First-principles data

We ran r2SCAN+rVV10 on BiBrCl4 (C2/c) and found that its ⟨V_Bader⟩(Bi) is 20.1 Å^3, its ⟨V_Bader⟩(Br) is 32.7 Å^3 and its ⟨V_Bader⟩(Cl) is 30.4 Å^3.

We ran r2SCAN with HSE06 band edges on As on O's site in HfO2 (Pca21) (site 4a at 0.13 0.43 0.36) (remark: further charges may be stable) and found that its charge-state transition level (3+/+) referenced to the VBM is 2.42 eV, its charge-state transition level (3+/+) under the CBM is 3.66 eV, its charge-state transition level (+/0) referenced to the VBM is 3.18 eV, its charge-state transition level (+/0) under the CBM is 2.90 eV, its charge-state transition level (0/−) referenced to the VBM is 3.41 eV and its charge-state transition level (0/−) under the CBM is 2.67 eV.

We ran r²SCAN on Ga8RhY2 (P4/mmm) and found that its imaginary dielectric function ε2 (interband only) at 3 eV is 15 and its imaginary dielectric function ε2 (interband only) at 5 eV is 7.2.

We ran r²SCAN on Al17.5P10.7B7.5O64.3 glass (remark: a learned potential made the glass) and found that its DC dielectric constant is 5.004.

We ran r2SCAN with HSE06 band edges on Ba-site La in TiBa2O4 (P21/c) (reduced coordinates (0.03, -0.0, 0.3), position 4e) and found that its no. of unpaired e⁻ (charge +1) is 0.00, its no. of unpaired e⁻ (charge 0) is 1 and its no. of unpaired e⁻ (charge -1) is 0.00.

When a dilute solid solution of silicon in Nb4CrS8 (P63/mmc) is calculated with r²SCAN (remark: it replaces Cr; with a chemical potential of -2.48 eV for the replaced atom), the solution energy referenced to the solute's elemental chemical potential is -0.15 eV.

We ran r2SCAN+rVV10 on ordered In0.25Ga0.75Sb (P-43m) (T/K = 300) and found that its phonon frequency at which cumulative κ_lat reaches 50% of the total is 37 1/cm and its phonon frequency at which cumulative κ_lat reaches 90% of the total is 83 1/cm.

When C2H10BGa (P212121) is calculated with r2SCAN+rVV10, the me* along b is 2.7 m_0, the electron effective mass along a is 5.4 m_0 and the effective mass of electrons along the crystallographic c axis is 6.5 m_0.

When Pnma SrSnO3(010) on Pnma CaSnO3(010) is calculated with r2SCAN+rVV10, the work of separation (WoS) is 3.08 J/m², the smallest cross-interface atomic separation is 2.06 Å and the potential step due to the interface dipole is 1.26 eV.

We ran r²SCAN on Sc2CdS4 thiospinel (T/K = 600) and found that its lattice thermal conductivity κL is 3.2 W m-1 K-1, its phonon thermal conductivity of the isotopically pure crystal is 3.2 W m-1 K-1, its polycrystalline lattice thermal conductivity (100 nm grain size) is 2.2 W m-1 K-1, its phonon thermal diffusivity Dph is 1.8 mm²/s, its isochoric volumetric heat capacity is 1.81 MJ/(m³ K) and its Cv-weighted anharmonic phonon linewidth as % of frequency is 3.5.

We ran r2SCAN+rVV10 on a Cu3NbSe4 (100) (P-43m)/SrTiO3 (100) (Pm-3m) junction and found that its smallest cross-interface atomic separation is 1.85 Å.

We ran r²SCAN on Y6GeSi2Se3 (C2/m) and found that its n(Si 3p) per atom summed over filled states is 3.3, its barycentre of the filled part of the Si 3p band referenced to the Fermi energy is -1.34 eV, its n(Se 4p) per atom summed over filled states is 4.7 and its barycentre of the filled part of the Se 4p band referenced to the Fermi energy is -3.98 eV.

We ran r²SCAN on HfNiPtCu (I-4m2) and found that its Drude plasma frequency is 4.68 eV, its Fermi velocity vF (rms) is 5.80 ×10⁵ m/s, its electrical resistivity times electron MFP is 13.8 ×10⁻¹⁶ Ω m², its ωp,min is 4.21 eV, its largest intraband plasma frequency is 5.49 eV and its ρλ along the most favorable axis is 9.81 ×10⁻¹⁶ Ω m².

When AlGa2Cu2 (Pmmn) is calculated with r²SCAN, the L* value is 86, the CIE a* is 0.00, the CIE 1976 b* coordinate is -2 and the chroma C* is 2.

We ran r2SCAN+rVV10 on C7H5AgN2 (P21/c) and found that its elastic shear modulus is 8.6 GPa, its Young's modulus of elasticity is 22.9 GPa, its lateral contraction ratio ν is 0.33, its ρ is 2.52 g cm⁻³, its bulk modulus −V(∂P/∂V) is 16.7 GPa and its A^U is 12.

When Ga4La3Si6 (P-3m1) is calculated with r²SCAN, the real part of the relative permittivity at 633 nm is 3.2 and the optical dielectric constant (imaginary part, 633 nm) is 18.

When GaRuMg(100) (Amm2) (6.3 Å thick) is calculated with HISS (remark: doubtful: it includes the strain energy of another functional's geometry), the surface energy σ is 1.52 J/m².

When interstitial F in BaTe2F10 (C2/c) is calculated with DD-RSH-CAM, the charge-state transition level (+/0) referenced to the VBM is 3.86 eV, the charge-state transition level (+/0) under the CBM is 5.22 eV, the charge-state transition level (0/−) referenced to the VBM is 4.22 eV and the charge-state transition level (0/−) under the CBM is 4.85 eV.

We ran r²SCAN on Zn4CdSe2Te3 (R3m) (remark: without LO-TO splitting) and found that its highest phonon wavenumber at q = 0 (without LO–TO splitting) is 229 1/cm.

We ran r2SCAN+DMFT at 600 K with a fixed double counting, paramagnetic on Pt3Fe13 (Amm2) and found that its DMFT spectral gap in the paramagnetic state is 0.0 eV, its largest instantaneous local magnetic moment along one axis from DMFT is 2.60 Bohr magnetons and its maximum single-axis long-lived local moment of the paramagnetic phase from DMFT is 2.26 Bohr magnetons.

We ran r2SCAN+U on CoRbAsF6 (P1) and found that its n(As 4p) per atom summed over filled states is 1.3, its As 4p-band center vs. VBM (occupied states) is -5.46 eV, its n(F 2p) per atom summed over filled states is 5.6 and its F 2p-band center vs. VBM (occupied states) is -4.08 eV.

When AlPdF6 (P-1) is calculated with r²SCAN, the asymptotic Curie temperature is -0.97 K.

We ran PBEsol on Fr2CuCl5 (P4/mmm) and found that its softest optical mode frequency at q = 0 (negative if unstable) is 39.55 1/cm.

When Rh3AlCo2Se2S6 (R-3m) is calculated with r2SCAN+rVV10, the formation enthalpy is -0.69 eV/atom.